Computed values

ZrRhPdZn (No. 216) was studied in r2SCAN, where its 4d-projected local density of states at the Fermi level per eV per zirconium atom equals 0.79, its 4d-projected local density of states at the Fermi level per eV per rhodium atom equals 0.54, its 4d-projected local density of states at the Fermi level per eV per palladium atom equals 0.35 and its 3d-projected local density of states at the Fermi level per eV per zinc atom equals 0.009.